First-principles data

DFT-r2SCAN run on ZnS in Pa3̄, no. 205 finished: total moment μ_tot = 0.00 μB per formula unit
DFT-HSE06 run on La₂MnN₃ in Immm, no. 71 finished: net moment per formula unit = 0.00 μB
DFT-r2SCAN run on PdPtIn₂ in P3̄m1, no. 164 finished: total moment μ_tot = 0.00 μB per formula unit
DFT-r2SCAN run on PbMgGa2N4 in I-42m finished: magnetic moment per formula unit = 0.00 μB
r2SCAN+rVV10 run on SrPb₂WO₆ in R3, no. 146 finished: total spin moment = 0.00 μB per formula unit
DFT-r2SCAN run on Ag₅Au₂ in C2/c, no. 15 finished: total magnetic moment per formula unit = 0.00 μB
vdW-DF-cx run on LiPdH in P4/mmm, no. 123 finished: total magnetic moment per formula unit = 0.00 μB
r2SCAN+rVV10 run on Sr₂YSe₃ in I4/mmm, no. 139 finished: total spin moment per formula unit = 0.00 μB